Computed values

Formula  Space group  Functional  Remark  Result
lanthanum zinc titanate (La$_{2}$ZnTiO$_{6}$)  Fm$\bar{3}$m  PBEsol  -  volume of the conventional unit cell (Z = 4) 478.5 Å³
Ta$_{2}$V$_{3}$W  R$\bar{3}$m  r2SCAN  -  volume of the conventional unit cell (hexagonal axes) 278.8 Å³; number of atoms in the cell 18
Hf2Zr3N4  C2/m  r2SCAN+rVV10  -  volume of the conventional unit cell 236.3 Å³; number of atoms in the cell 18
MgZn$_{4}$O$_{5}$  R$\bar{3}$m  PBE  -  volume of the conventional unit cell (hexagonal axes) 302.4 Å³; number of formula units Z 3
Mg2STe  P3m1  LDA  -  volume of the conventional unit cell 213.4 Å³; number of formula units Z 2
K8SeS3  Pm-3m  MACE-MPA-0+D3(BJ) (machine-learned potential)  -  volume of the conventional unit cell 404.7 Å³; number of formula units Z 1
Pu$_{2}$Pd$_{2}$In  P4/mbm  PBEsol  not the ground state  volume of the conventional unit cell (10 atoms) 215.8 Å³
Mg$_{2}$Ga$_{4}$Si$_{5}$O$_{18}$  Cccm  r2SCAN  -  volume of the conventional unit cell 1610 Å³; number of formula units Z 4
zinc-blende cadmium selenide  F$\bar{4}$3m  PBE+D3  -  volume of the conventional unit cell (Z = 4) 226.8 Å³
double perovskite Ba$_{2}$YSbO$_{6}$  Fm$\bar{3}$m  SCAN+rVV10  -  volume of the conventional unit cell 593.9 Å³; number of atoms in the cell 40
rock-salt titanium nitride  Fm$\bar{3}$m  SevenNet-l3i5 (machine-learned potential)  -  volume of the conventional unit cell 76.82 Å³; number of formula units Z 4
B3 aluminum phosphide  -  LDA  -  volume of the conventional unit cell 160.7 Å³; number of formula units Z 4; volume per atom 20.09 Å³
Y$_{2}$Zn$_{2}$Tl  P4/mbm  PBEsol  -  volume of the conventional unit cell (10 atoms) 221.3 Å³; volume per atom 22.13 Å³
AgLa$_{2}$Y  I$\bar{4}$m2  r2SCAN+SOC  -  volume of the conventional unit cell 239.1 Å³; number of atoms in the cell 8; volume per atom 29.89 Å³
LaScO$_{2}$Se  Cmcm  PBEsol  -  volume of the conventional unit cell 350.6 Å³; number of formula units Z 4
CsVMoO$_{6}$  Ima2  r2SCAN  -  volume of the conventional unit cell 532.4 Å³; number of formula units Z 4; volume per atom 14.79 Å³